First-principles data

## Na3AgGe (space group Cmcm)
DFT-r2SCAN results
conventional cell volume (Z = 4): 465.6 Å³

## tetragonal ordered Hf₀.₅Ti₀.₅O₂ (space group I4̄m2, No. 119)
PBE+U results
conventional cell volume (12 atoms): 158.6 Å³

## monoclinic magnesium mercury sulfide Mg₂HgS₃ (space group Cc, No. 9)
DFT-HSE06 results
conventional cell volume (Z = 4): 568.3 Å³

## Pt31AuS32 (space group Immm)
DFT-r2SCAN results
conventional cell volume (128 atoms): 2403 Å³

## cubic gallium iron nitride Ga₃FeN₄ (space group P4̄3m, No. 215)
MACE-MPA-0 (machine-learned potential) results
remark: not the ground state
conventional cell volume: 94.51 Å³
number of atoms in the cell: 8

## tetragonal ZrSiPo (space group P4/nmm, No. 129)
DFT-HSE06 results
conventional cell volume (6 atoms): 146.6 Å³

## tetragonal copper zinc aluminum selenide CuZn₂AlSe₄ (space group I4̄2m, No. 121)
DFT-r2SCAN results
conventional cell volume (16 atoms): 354.7 Å³

## orthorhombic Mo₂W₂PdPt₇ intermetallic (space group Pmm2, No. 25)
EAM (force field) results
conventional cell volume (12 atoms): 189.0 Å³
volume per atom: 15.75 Å³

## Cs2NaFeI6 (space group P-3m1)
DFT-PBEsol results
conventional cell volume: 404.1 Å³
number of formula units Z: 1

## tetragonal ThPt₂B₂C (space group I4/mmm, No. 139)
DFT-r2SCAN results
conventional cell volume (Z = 2): 159.8 Å³

## trigonal gallium tantalum selenide GaTa₄Se₉ (space group P3m1, No. 156)
r2SCAN+rVV10 results
conventional cell volume (Z = 1): 413.4 Å³

## tetragonal ScPt₂Au intermetallic (space group I4/mmm, No. 139)
DFT-r2SCAN results
conventional cell volume (8 atoms): 132.2 Å³
volume per atom: 16.52 Å³